Simulation summary

[DFT-PBEsol] Cd2Ge2AsP3 [C2]: hole effective mass m_h* harmonically averaged over directions = 0.104 m0, Voigt–Reuss–Hill shear modulus = 34.85 GPa, modulus of elasticity (Hill average) = 89.68 GPa, ω_max(Γ) of the simulation cell = 370.2 cm-1, enthalpy of mixing ΔH_mix from the I-42d end members CdGeP2 and CdGeAs2 = 2.867 meV/atom, ν_H = 0.287
[SCAN+rVV10] Pb2TeBr2 [R-3m, #166]: hole effective mass m_h* harmonically averaged over directions = 0.670 m0
[TM] Pb4SSe2Te [I-42m, #121]: hole effective mass m_h* harmonically averaged over directions = 0.540 m0
[rev-vdW-DF2] InSH [Pm, #6], under uniaxial strain of -1% in the [001] direction: hole effective mass m_h* harmonically averaged over directions = 2.276 m0, strain energy = 0.436 meV/atom, stress along the uniaxial loading direction (positive for tension) = -0.527 GPa
[DFT-r2SCAN] SrGeBr6 [Fm-3m] (remark: doubtful): hole effective mass m_h* harmonically averaged over directions = 1.655 m0
[DFT (LDA)] Bi6Cd4O13 [Amm2, #38]: hole effective mass m_h* harmonically averaged over directions = 1.521 m0
[r²SCAN+D3(BJ)-ATM] C3H5N9 [P-1], at 4.5 GPa (remark: doubtful): hole effective mass m_h* harmonically averaged over directions = 4.383 m0
[DFT-r2SCAN] NaK2OI [P4/mmm, #123] (remark: doubtful): hole effective mass m_h* harmonically averaged over directions = 1.474 m0
[DFT-r2SCAN] Cs2KYBr6 [Fm-3m], +2.4% biaxial strain in the (001) plane (remark: doubtful): hole effective mass m_h* harmonically averaged over directions = 1.929 m0
[DFT-r2SCAN] MgPbAsO4F [C2/c, #15]: hole effective mass m_h* harmonically averaged over directions = 1.853 m0
[DFT-r2SCAN] ScAsS2 [P1, #1]: hole effective mass m_h* harmonically averaged over directions = 0.769 m0, Voigt–Reuss–Hill shear modulus = 16.39 GPa, modulus of elasticity (Hill average) = 41.61 GPa, ν_H = 0.270, longitudinal wave velocity of the polycrystalline aggregate = 4.053 km s⁻¹
[HLE17] CaSbO3 [R-3, #148] (remark: doubtful): hole effective mass m_h* harmonically averaged over directions = 1.588 m0